First-principles data

## LaYTe3 (Cmcm, No. 63), yttrium self-interstitial (Y_i), in the growth that favours it most
r²SCAN+rVV10 with HSE06 band edges results
remark: further charges may be stable
defect formation energy ΔHD,q (q = +3, EF = EV): 0.15 eV
defect formation energy ΔHD,q (q = +2, EF = EV): 0.52 eV
defect formation energy ΔHD,q (q = +1, EF = EV): 1.00 eV
defect formation energy ΔHD,q (q = 0, EF = EV): 1.55 eV

## Al4SnO7 (Pmn21), interstitial Sn, in the growth that favours it most
r²SCAN with HSE06 band edges results
remark: further charges may be stable
defect formation energy ΔHD,q (q = +2, EF = EV): -1.65 eV
defect formation energy ΔHD,q (q = +1, EF = EV): 0.28 eV
defect formation energy ΔHD,q (q = 0, EF = EV): 3.25 eV

## Ca2BiF (P21/c, No. 14), oxygen substitutional on fluorine (OF), in the growth that favours it most
r²SCAN+rVV10 with HSE06 band edges results
remark: further charges may be stable
defect formation energy ΔHD,q (q = 0, EF = EV): 0.90 eV
defect formation energy ΔHD,q (q = -1, EF = EV): 1.12 eV

## scheelite-type LaAsO4, nitrogen substitutional on oxygen (NO), in the growth that favours it most
r²SCAN with HSE06 band edges results
defect formation energy ΔHD,q (q = +3, EF = EV): -1.86 eV
defect formation energy ΔHD,q (q = +2, EF = EV): -0.60 eV
defect formation energy ΔHD,q (q = 0, EF = EV): 3.44 eV
defect formation energy ΔHD,q (q = -1, EF = EV): 6.21 eV